[PBEsol] BaCaMg4Sb4 (Cmmm), superlattice period 1 + 1: median energy of optical transitions = 2.594 eV